Simulation summary

MACE-MPA-0 (machine-learned potential) gives corundum-type Ti2O3 in R-3c a unit cell volume (hexagonal axes, Z = 6) of 316.8 Å³. GAM gives YAl in Pm-3m a cell volume of 44.42 Å³ and a number of formula units Z of 1. r2SCAN+U gives KGeWO₅ in C2/c a unit cell volume (Z = 4) of 435.2 Å³. DFT (PBEsol) gives LaZn3O4 in P-43m a conventional cell volume (Z = 1) of 113.4 Å³.